Simulation summary

BaCuCrSe3 [P2_1/m]
functional: r²SCAN
elastic modulus c46: -1.0 GPa